Simulation summary

We ran r2SCAN on ZnCN2 (I-4m2) (temperature: 300) and found that its lattice thermal conductivity along the most conductive direction at 300 K (BTE, r2SCAN) is 11.63 W/(m·K), its r2SCAN phonon thermal conductivity κ_ph in the direction of poorest heat conduction at 300 K is 7.43 W/(m·K), its r2SCAN anisotropy ratio (max/min) of the lattice thermal conductivity κ_L at 300 K is 1.6, its directionally averaged lattice thermal conductivity κ_l at 300 K for a monoisotopic composition (Peierls–Boltzmann equation, r2SCAN) is 10.44 W/(m·K), its mean relative phonon linewidth at 300 K (BTE, r2SCAN) is 2.3 % and its κ-weighted median phonon MFP (r2SCAN, BTE, 300 K) is 20.1 nm.

When Hf2ZrNbO8 (Pmm2) is calculated with MACE-MPA-0 (machine-learned potential), the lowest q = 0 optical phonon frequency ν_opt (minus sign if imaginary) is -57.19 cm⁻¹.

When a sheet of WMoS2Te2 (Pm) (1 layer) is calculated with PBE+D3(BJ), the cleaving energy is 0.53 J/m2.

We ran r²SCAN0 on BeCO3 (Aem2) and found that its formation enthalpy is -2.09 eV/atom. Measurements on BeCO3 (phase not stated) find a formation enthalpy of -1024 kJ/mol.